Calculations on Si2Cl (R-3m, #166) with rev-vdW-DF2 yield a conventional cell volume (hexagonal axes) of 422.1 Å³ and a number of atoms in the cell of 18.

Calculations on Al3Mg (Cmmm, #65) with SevenNet-0 (machine-learned potential) yield a unit cell volume (Z = 2) of 142.7 Å³.

Calculations on ZnMgRb4O4 (I222, #23) with DFT (r2SCAN) yield a unit cell volume (20 atoms) of 377.2 Å³.

With PET-OMAD-S (machine-learned potential), we obtain for Ta4HfC3N (Cm, #8) a unit-cell volume (18 atoms) of 217.1 Å³.

With DFT (r2SCAN), we obtain for CdGeO3 perovskite a cell volume (Z = 4) of 205.4 Å³.

With optPBE-vdW, we obtain for Pt4In3Sn (I4/mmm) a cell volume of 301.5 Å³ and a number of atoms in the cell of 16.

With PET-OMat-S (machine-learned potential), we obtain for ZnGa2Te4 (C2) a conventional cell volume (14 atoms) of 444.1 Å³ and a volume per atom of 31.72 Å³.

With r2SCAN+rVV10, we obtain for La8Si3Sb3 (C2, #5) a volume of the conventional unit cell (Z = 2) of 854.8 Å³ and a volume per atom of 30.53 Å³.

Calculations on RuW2Ta (F-43m, #216) with r2SCAN+rVV10 yield a unit cell volume (Z = 4) of 250.7 Å³.

Calculations on WSi (Pm-3m, #221) with DFT-PBEsol yield a unit-cell volume of 27.90 Å³, a number of atoms in the cell of 2 and a volume per atom of 13.95 Å³.

Calculations on Ba2Zn2SiPb (P-6m2, #187) with DFT-PBEsol yield a volume of the unit cell (6 atoms) of 173.5 Å³ and a volume per atom of 28.91 Å³.

Calculations on SnGeSi4 (P-1) with DFT-PBEsol yield a volume of the unit cell of 270.0 Å³ and a number of atoms in the cell of 12.

Calculations on In3Eu8 (P-1, #2) with DFT (r2SCAN) yield a unit cell volume of 772.6 Å³ and a number of atoms in the cell of 22.

Calculations on BiAs (R3m, #160) with DFT-PBEsol yield a unit cell volume (hexagonal axes, 6 atoms) of 162.9 Å³ and a volume per atom of 27.14 Å³.

With DFT (r2SCAN), we obtain for Ag2Pu (P6/mmm, #191) a conventional cell volume (Z = 1) of 63.99 Å³.

Calculations on Hg2Zn2Cd2S3Se3 (Cm, #8) with DFT (LDA) yield a cell volume V (24 atoms) of 569.3 Å³.

With DFT (r2SCAN), we obtain for Mg3Zn3S2Te4 (P1) a unit cell volume (12 atoms) of 329.1 Å³.

Calculations on In2GaNaI6 (R-3, #148) with DFT (r2SCAN) yield a cell volume (hexagonal axes) of 1189 Å³, a number of formula units Z of 3 and a volume per atom of 39.62 Å³.

Calculations on L12 Ir3Zr with SCAN yield a unit-cell volume (Z = 1) of 59.87 Å³ and a volume per atom of 14.97 Å³.

Calculations on MgGeN2 (R-3m) with MACE-MPA-0+D3(BJ) (machine-learned potential) yield a unit cell volume (hexagonal axes, Z = 3) of 115.3 Å³.

With DFT (r2SCAN), we obtain for La2MgN2 (Fmmm, #69) a volume of the unit cell (20 atoms) of 390.2 Å³ and a volume per atom of 19.51 Å³.

With DFT-PBEsol, we obtain for MgCu2Cl4 (P-42m, #111) a cell volume V (7 atoms) of 150.5 Å³ and a volume per atom of 21.49 Å³.

Calculations on Ge (Ia-3) with GFN1-xTB (tight binding) yield a conventional cell volume of 361.1 Å³, a number of atoms in the cell of 16 and a volume per atom of 22.57 Å³.

With DFT-PBEsol, we obtain for La2MgC2 (I4/mmm, #139) a volume of the conventional unit cell (10 atoms) of 205.7 Å³ and a volume per atom of 20.57 Å³.